Calculated properties

crystal, space group, system, functional, theoretical electronic band gap [eV]
CaBi3Ru4O14, C2, -, HSE06, 0.0
monoclinic GeO₈SrV₂, "C2/m, No. 12", "(100) surface plane, 8.4 Å film", HSE06, 2.4